{"formula": "spinel zinc chromite", "xc": "r2SCAN+U", "volume of the unit cell (Z = 8) [Å³]": 577.9, "volume per atom [Å³]": 10.32}
{"formula": "zinc-blende SnGe", "xc": "PBEsol", "cell volume [Å³]": 233.4, "number of atoms in the cell": 8}
{"formula": "Ba6YCr(BO3)6", "sg": "R-3, no. 148", "xc": "HSE06", "unit cell volume (hexagonal axes, Z = 3) [Å³]": 1324, "volume per atom [Å³]": 13.79}
{"formula": "Na3ScMoO5", "sg": "C2/m, no. 12", "xc": "r2SCAN", "cell volume V [Å³]": 461.6, "number of formula units Z": 4, "volume per atom [Å³]": 11.54}